Calculated properties

Calculations on LaZrAsO (P4/nmm) with DFT-r2SCAN yield an imaginary part of the dielectric constant due to interband transitions at 3 eV of 8.6 and an imaginary part of the dielectric constant due to interband transitions at 5 eV of 9.1.
With DFT-r2SCAN, we obtain for BaAuSn (Imm2) an imaginary part of the dielectric constant due to interband transitions at 0.5 eV of 18, an imaginary part of the dielectric constant due to interband transitions at 0.75 eV of 20, an imaginary part of the dielectric constant due to interband transitions at 1 eV of 18, an imaginary part of the dielectric constant due to interband transitions at 1.25 eV of 18, an imaginary part of the dielectric constant due to interband transitions at 1.5 eV of 18 and an imaginary part of the dielectric constant due to interband transitions at 2 eV of 21.
With r2SCAN+rVV10, we obtain for the yttrium indium telluride Y3In2Te6 (C2/m) an imaginary part of the dielectric constant due to interband transitions at 0.5 eV of 3.2, an imaginary part of the dielectric constant due to interband transitions at 0.75 eV of 2.4, an imaginary part of the dielectric constant due to interband transitions at 1 eV of 2.0, an imaginary part of the dielectric constant due to interband transitions at 1.25 eV of 3.2, an imaginary part of the dielectric constant due to interband transitions at 1.5 eV of 2.4 and an imaginary part of the dielectric constant due to interband transitions at 2 eV of 3.3.
Calculations on Sc2Rh2Ga3Ge (Cm) with DFT-r2SCAN yield an imaginary part of the dielectric constant due to interband transitions at 3 eV of 12 and an imaginary part of the dielectric constant due to interband transitions at 5 eV of 9.4.
With DFT-r2SCAN, we obtain for Sc5FeCu4 intermetallic (P4/mmm) an imaginary part of the dielectric constant due to interband transitions at 0.5 eV of 78, an imaginary part of the dielectric constant due to interband transitions at 0.75 eV of 34, an imaginary part of the dielectric constant due to interband transitions at 1 eV of 15, an imaginary part of the dielectric constant due to interband transitions at 1.25 eV of 12, an imaginary part of the dielectric constant due to interband transitions at 1.5 eV of 8.4 and an imaginary part of the dielectric constant due to interband transitions at 2 eV of 7.7.
With DFT-r2SCAN, we obtain for Sc4Au2In5 (P2/m) an imaginary part of the dielectric constant due to interband transitions at 0.5 eV of 83, an imaginary part of the dielectric constant due to interband transitions at 0.75 eV of 53, an imaginary part of the dielectric constant due to interband transitions at 1 eV of 38, an imaginary part of the dielectric constant due to interband transitions at 1.25 eV of 27, an imaginary part of the dielectric constant due to interband transitions at 1.5 eV of 21 and an imaginary part of the dielectric constant due to interband transitions at 2 eV of 17.
Calculations on Ba2Pd3Ag intermetallic (R-3m) with DFT-r2SCAN yield an imaginary part of the dielectric constant due to interband transitions at 3 eV of 13 and an imaginary part of the dielectric constant due to interband transitions at 5 eV of 5.4.
Calculations on the strontium platinum germanide Sr3Pt4Ge2 (C2/m) with DFT-r2SCAN yield an imaginary part of the dielectric constant due to interband transitions at 3 eV of 9.1 and an imaginary part of the dielectric constant due to interband transitions at 5 eV of 5.9.
Calculations on Y2Ga3Al2 intermetallic (Cmcm) with DFT-r2SCAN yield an imaginary part of the dielectric constant due to interband transitions at 3 eV of 16 and an imaginary part of the dielectric constant due to interband transitions at 5 eV of 7.4.
Calculations on MgIn5 intermetallic (Cmmm) with DFT-r2SCAN yield an imaginary part of the dielectric constant due to interband transitions at 0.5 eV of 206, an imaginary part of the dielectric constant due to interband transitions at 0.75 eV of 131, an imaginary part of the dielectric constant due to interband transitions at 1 eV of 78, an imaginary part of the dielectric constant due to interband transitions at 1.25 eV of 55, an imaginary part of the dielectric constant due to interband transitions at 1.5 eV of 30 and an imaginary part of the dielectric constant due to interband transitions at 2 eV of 14.
With r2SCAN+rVV10, we obtain for the niobium molybdenum sulfide Nb2MoS6 (C2/m) an imaginary part of the dielectric constant due to interband transitions at 3 eV of 4.3 and an imaginary part of the dielectric constant due to interband transitions at 5 eV of 12.
Calculations on La2Cu4ZnSn (P-3m1) with DFT-r2SCAN yield an imaginary part of the dielectric constant due to interband transitions at 0.5 eV of 73, an imaginary part of the dielectric constant due to interband transitions at 0.75 eV of 47, an imaginary part of the dielectric constant due to interband transitions at 1 eV of 23, an imaginary part of the dielectric constant due to interband transitions at 1.25 eV of 17, an imaginary part of the dielectric constant due to interband transitions at 1.5 eV of 20 and an imaginary part of the dielectric constant due to interband transitions at 2 eV of 16.
Calculations on Mg3AgZn8 (P3m1) with DFT-r2SCAN yield an imaginary part of the dielectric constant due to interband transitions at 0.5 eV of 62, an imaginary part of the dielectric constant due to interband transitions at 0.75 eV of 54, an imaginary part of the dielectric constant due to interband transitions at 1 eV of 65, an imaginary part of the dielectric constant due to interband transitions at 1.25 eV of 55, an imaginary part of the dielectric constant due to interband transitions at 1.5 eV of 49 and an imaginary part of the dielectric constant due to interband transitions at 2 eV of 39.
With DFT-r2SCAN, we obtain for Zr7Ta intermetallic (Fm-3m) an imaginary part of the dielectric constant due to interband transitions at 0.5 eV of 24, an imaginary part of the dielectric constant due to interband transitions at 0.75 eV of 33, an imaginary part of the dielectric constant due to interband transitions at 1 eV of 26, an imaginary part of the dielectric constant due to interband transitions at 1.25 eV of 26, an imaginary part of the dielectric constant due to interband transitions at 1.5 eV of 28 and an imaginary part of the dielectric constant due to interband transitions at 2 eV of 17.
Calculations on the calcium copper silicide Ca2Cu3Si2 (C2/m) with DFT-r2SCAN yield an imaginary part of the dielectric constant due to interband transitions at 3 eV of 10 and an imaginary part of the dielectric constant due to interband transitions at 5 eV of 6.5.
With DFT-r2SCAN, we obtain for Sc2IrCuIn4 intermetallic (Amm2) an imaginary part of the dielectric constant due to interband transitions at 3 eV of 17 and an imaginary part of the dielectric constant due to interband transitions at 5 eV of 9.1.
Calculations on AgAu3In (P21/m) with DFT-r2SCAN yield an imaginary part of the dielectric constant due to interband transitions at 0.5 eV of 117, an imaginary part of the dielectric constant due to interband transitions at 0.75 eV of 71, an imaginary part of the dielectric constant due to interband transitions at 1 eV of 43, an imaginary part of the dielectric constant due to interband transitions at 1.25 eV of 23, an imaginary part of the dielectric constant due to interband transitions at 1.5 eV of 15 and an imaginary part of the dielectric constant due to interband transitions at 2 eV of 8.3.
With DFT-r2SCAN, we obtain for CaIrIn intermetallic (P-62m) an imaginary part of the dielectric constant due to interband transitions at 3 eV of 11 and an imaginary part of the dielectric constant due to interband transitions at 5 eV of 3.4.
Calculations on the lutetium aluminum silicide Lu2AlSi2 (Immm) with DFT-r2SCAN yield an imaginary part of the dielectric constant due to interband transitions at 0.5 eV of 21, an imaginary part of the dielectric constant due to interband transitions at 0.75 eV of 16, an imaginary part of the dielectric constant due to interband transitions at 1 eV of 16, an imaginary part of the dielectric constant due to interband transitions at 1.25 eV of 17, an imaginary part of the dielectric constant due to interband transitions at 1.5 eV of 20 and an imaginary part of the dielectric constant due to interband transitions at 2 eV of 20.
Calculations on Li2AuSb (F-43m) with DFT-r2SCAN yield an imaginary part of the dielectric constant due to interband transitions at 0.5 eV of 24, an imaginary part of the dielectric constant due to interband transitions at 0.75 eV of 24, an imaginary part of the dielectric constant due to interband transitions at 1 eV of 19, an imaginary part of the dielectric constant due to interband transitions at 1.25 eV of 17, an imaginary part of the dielectric constant due to interband transitions at 1.5 eV of 16 and an imaginary part of the dielectric constant due to interband transitions at 2 eV of 13.
Calculations on Ag12Au3In intermetallic (P4/mmm) with DFT-r2SCAN yield an imaginary part of the dielectric constant due to interband transitions at 3 eV of 2.3 and an imaginary part of the dielectric constant due to interband transitions at 5 eV of 4.0.
With DFT-r2SCAN, we obtain for Ba4Re6O19 (I23) an imaginary part of the dielectric constant due to interband transitions at 3 eV of 1.0 and an imaginary part of the dielectric constant due to interband transitions at 5 eV of 2.2.
Calculations on SrAu4GaAl8 (P4mm) with DFT-r2SCAN yield an imaginary part of the dielectric constant due to interband transitions at 0.5 eV of 91, an imaginary part of the dielectric constant due to interband transitions at 0.75 eV of 53, an imaginary part of the dielectric constant due to interband transitions at 1 eV of 32, an imaginary part of the dielectric constant due to interband transitions at 1.25 eV of 18, an imaginary part of the dielectric constant due to interband transitions at 1.5 eV of 12 and an imaginary part of the dielectric constant due to interband transitions at 2 eV of 6.8.
With DFT-r2SCAN, we obtain for YPt2In intermetallic (P21/m) an imaginary part of the dielectric constant due to interband transitions at 3 eV of 11 and an imaginary part of the dielectric constant due to interband transitions at 5 eV of 6.6.